Simulation summary

Within r²SCAN, cubic BAs is found to have a theoretical bandgap energy of 1.38 eV. Measurements on it find a band gap of 1.81 eV (cubic).

C7H5Cl5OTi (P-1) was studied in HSE, where its theoretical bandgap energy equals 3.07 eV.